{"compound": "Y4RuRh intermetallic", "space_group": "C2/c", "method": "r2SCAN meta-GGA", "interband ε2 (3 eV)": 15, "interband ε2 (5 eV)": 6.1}
{"compound": "Sc4Pd2Pt intermetallic", "space_group": "R-3m", "method": "r2SCAN meta-GGA", "interband ε2 (0.5 eV)": 48, "interband ε2 (0.75 eV)": 59, "interband ε2 (1 eV)": 46, "interband ε2 (1.25 eV)": 27, "interband ε2 (1.5 eV)": 18, "interband ε2 (2 eV)": 12}
{"compound": "barium indium nitride Ba6In2N", "space_group": "Fm-3m", "method": "r2SCAN meta-GGA", "interband ε2 (3 eV)": 6.6, "interband ε2 (5 eV)": 2.5}
{"compound": "Co2MnGa intermetallic", "space_group": "P4/mmm", "method": "r2SCAN meta-GGA", "interband ε2 (3 eV)": 21, "interband ε2 (5 eV)": 8.7}
{"compound": "MgPdAl intermetallic", "space_group": "Pbcm", "method": "r2SCAN meta-GGA", "interband ε2 (0.5 eV)": 81, "interband ε2 (0.75 eV)": 61, "interband ε2 (1 eV)": 46, "interband ε2 (1.25 eV)": 28, "interband ε2 (1.5 eV)": 22, "interband ε2 (2 eV)": 16}
{"compound": "Mo2Ga2Al7 intermetallic", "space_group": "C2/m", "method": "r2SCAN meta-GGA", "interband ε2 (3 eV)": 21, "interband ε2 (5 eV)": 18}
{"compound": "zirconium niobium carbide ZrNb5C4", "space_group": "C2/m", "method": "r2SCAN meta-GGA", "interband ε2 (0.5 eV)": 57, "interband ε2 (0.75 eV)": 38, "interband ε2 (1 eV)": 31, "interband ε2 (1.25 eV)": 27, "interband ε2 (1.5 eV)": 28, "interband ε2 (2 eV)": 20}
{"compound": "LiAg3Ir2O6", "space_group": "C2/m", "method": "r2SCAN meta-GGA", "interband ε2 (3 eV)": 6.5, "interband ε2 (5 eV)": 5.3}
{"compound": "La2HfPt4Ge3", "space_group": "P-4m2", "method": "r2SCAN meta-GGA", "interband ε2 (0.5 eV)": 80, "interband ε2 (0.75 eV)": 42, "interband ε2 (1 eV)": 22, "interband ε2 (1.25 eV)": 16, "interband ε2 (1.5 eV)": 14, "interband ε2 (2 eV)": 13}
{"compound": "ScAg2 intermetallic", "space_group": "I4/mmm", "method": "r2SCAN meta-GGA", "interband ε2 (0.5 eV)": 11, "interband ε2 (0.75 eV)": 11, "interband ε2 (1 eV)": 15, "interband ε2 (1.25 eV)": 21, "interband ε2 (1.5 eV)": 17, "interband ε2 (2 eV)": 19}
{"compound": "Y4ScRu5 intermetallic", "space_group": "P4/mmm", "method": "r2SCAN meta-GGA", "interband ε2 (3 eV)": 9.4, "interband ε2 (5 eV)": 11}
{"compound": "Sr6Bi2ON", "space_group": "Fm-3m", "method": "r²SCAN+rVV10", "interband ε2 (0.5 eV)": 20, "interband ε2 (0.75 eV)": 3.5, "interband ε2 (1 eV)": 2.3, "interband ε2 (1.25 eV)": 3.8, "interband ε2 (1.5 eV)": 2.5, "interband ε2 (2 eV)": 0.31}
{"compound": "Y2Au4GaAl3", "space_group": "P-4m2", "method": "r2SCAN meta-GGA", "interband ε2 (3 eV)": 10, "interband ε2 (5 eV)": 7.0}
{"compound": "Sr2Pd2Pt intermetallic", "space_group": "C2/c", "method": "r2SCAN meta-GGA", "interband ε2 (0.5 eV)": 40, "interband ε2 (0.75 eV)": 24, "interband ε2 (1 eV)": 23, "interband ε2 (1.25 eV)": 20, "interband ε2 (1.5 eV)": 18, "interband ε2 (2 eV)": 14}
{"compound": "Ca2Rh3GaGe4", "space_group": "P-4m2", "method": "r2SCAN meta-GGA", "interband ε2 (0.5 eV)": 83, "interband ε2 (0.75 eV)": 50, "interband ε2 (1 eV)": 36, "interband ε2 (1.25 eV)": 25, "interband ε2 (1.5 eV)": 17, "interband ε2 (2 eV)": 10}
{"compound": "YNi8In3 intermetallic", "space_group": "R3m", "method": "r2SCAN meta-GGA", "interband ε2 (3 eV)": 10, "interband ε2 (5 eV)": 7.8}
{"compound": "ZrPd12In3", "space_group": "P4/mmm", "method": "r2SCAN meta-GGA", "interband ε2 (0.5 eV)": 66, "interband ε2 (0.75 eV)": 41, "interband ε2 (1 eV)": 26, "interband ε2 (1.25 eV)": 22, "interband ε2 (1.5 eV)": 29, "interband ε2 (2 eV)": 36}
{"compound": "BaMgSn3", "space_group": "I-4m2", "method": "r2SCAN meta-GGA", "interband ε2 (3 eV)": 15, "interband ε2 (5 eV)": 4.5}
{"compound": "Ni5RuZn4", "space_group": "P4/mmm", "method": "r2SCAN meta-GGA", "interband ε2 (3 eV)": 9.6, "interband ε2 (5 eV)": 7.4}
{"compound": "LaPS", "space_group": "Pnma", "method": "r2SCAN meta-GGA", "interband ε2 (3 eV)": 5.5, "interband ε2 (5 eV)": 11}
{"compound": "Ti3Ge", "space_group": "Pm-3m", "method": "r2SCAN meta-GGA", "interband ε2 (0.5 eV)": 81, "interband ε2 (0.75 eV)": 69, "interband ε2 (1 eV)": 52, "interband ε2 (1.25 eV)": 41, "interband ε2 (1.5 eV)": 19, "interband ε2 (2 eV)": 17}
{"compound": "Sc2InAl2", "space_group": "P4/mbm", "method": "r2SCAN meta-GGA", "interband ε2 (0.5 eV)": 38, "interband ε2 (0.75 eV)": 38, "interband ε2 (1 eV)": 46, "interband ε2 (1.25 eV)": 41, "interband ε2 (1.5 eV)": 27, "interband ε2 (2 eV)": 20}
{"compound": "niobium zinc indium carbide Nb4ZnInC2", "space_group": "P-6m2", "method": "r2SCAN meta-GGA", "interband ε2 (3 eV)": 18, "interband ε2 (5 eV)": 11}
{"compound": "Sc2SnS", "space_group": "R-3m", "method": "r2SCAN meta-GGA", "interband ε2 (0.5 eV)": 39, "interband ε2 (0.75 eV)": 36, "interband ε2 (1 eV)": 32, "interband ε2 (1.25 eV)": 28, "interband ε2 (1.5 eV)": 28, "interband ε2 (2 eV)": 17}